With revPBE+D3(BJ), we obtain for thortveitite-type Mg2As2O7 a conventional cell volume of 268.5 Å³ and a number of formula units Z of 2.
Calculations on orthorhombic SnMgKRbTe4 (I222, #23) with LDA yield a conventional cell volume (16 atoms) of 519.2 Å³.
With r2SCAN, we obtain for orthorhombic HfBa2OS3 (Pnnm, #58) a conventional cell volume (Z = 4) of 759.1 Å³.
With PET-OMat-S (machine-learned potential), we obtain for monoclinic GaFe2N (P2_1, #4) a conventional cell volume of 88.30 Å³ and a number of formula units Z of 2.
With r2SCAN+D3(BJ), we obtain for triclinic C7H6N4Se (P-1, #2) a conventional cell volume of 385.9 Å³ and a number of formula units Z of 2.
With r2SCAN+U, we obtain for ZnTiSn(PO4)3 (R3c) a conventional cell volume (hexagonal axes, 108 atoms) of 1355 Å³.
Calculations on rhombohedral Al4NiTbGe2 (R-3m, #166) with r2SCAN yield a conventional cell volume (hexagonal axes) of 443.0 Å³ and a number of atoms in the cell of 24.
With PET-OMat-S (machine-learned potential), we obtain for orthorhombic CuTe5 (Cmmm, #65) a conventional cell volume of 395.6 Å³ and a number of formula units Z of 2.
With r2SCAN, we obtain for orthorhombic CoMoSi (Pnma, #62) a conventional cell volume of 149.4 Å³ and a number of formula units Z of 4.
With PBEsol, we obtain for NaCuP6O16 (C2/m) a conventional cell volume (48 atoms) of 571.3 Å³ and a volume per atom of 11.90 Å³.
Calculations on AgPtCu10 (I4/mmm) with r2SCAN yield a conventional cell volume (24 atoms) of 295.0 Å³ and a volume per atom of 12.29 Å³.
With PBEsol, we obtain for monoclinic Zn2Mg5O7 (C2/m, #12) a conventional cell volume of 264.7 Å³, a number of atoms in the cell of 28 and a volume per atom of 9.455 Å³.
Calculations on cubic TiZr3O8 (P-43m, #215) with r2SCAN yield a conventional cell volume (12 atoms) of 131.1 Å³.
With r2SCAN+rVV10, we obtain for monoclinic C10H3Cl6NO (P2_1, #4) a conventional cell volume (42 atoms) of 647.6 Å³ and a volume per atom of 15.42 Å³.
With BLYP, we obtain for V2CAs MAX phase a conventional cell volume of 99.84 Å³ and a number of atoms in the cell of 8.
Calculations on elpasolite ScNaRb2F6 with SevenNet-l3i5+D3(BJ) (machine-learned potential) yield a conventional cell volume (Z = 4) of 646.3 Å³.
With PET-MAD-S 1.6 (machine-learned potential), we obtain for orthorhombic LiKBr2 (Cmcm, #63) a conventional cell volume of 472.5 Å³ and a number of formula units Z of 4.
Calculations on trigonal AlGa2NAs2 (P3m1, #156) with PBEsol yield a conventional cell volume (Z = 1) of 112.7 Å³.
Calculations on orthorhombic La3Sb2Te (Immm, #71) with r2SCAN yield a conventional cell volume (12 atoms) of 419.2 Å³ and a volume per atom of 34.93 Å³.
Calculations on tetragonal Ga2CuTi (P4/mmm, #123) with r2SCAN+rVV10 yield a conventional cell volume (4 atoms) of 56.40 Å³.
With LDA, we obtain for triclinic CdPb2S2Se (P1, #1) a conventional cell volume (Z = 1) of 147.2 Å³.
With LDA, we obtain for cubic Cs4IF3 (Pm-3m, #221) a conventional cell volume of 281.9 Å³ and a number of formula units Z of 1.
Calculations on hexagonal BiCu3O4 (P6_3/mmc, #194) with rev-vdW-DF2 yield a conventional cell volume (Z = 2) of 214.6 Å³.
Calculations on monoclinic PdMnOSe (Cm, #8) with LDA yield a conventional cell volume (8 atoms) of 109.5 Å³.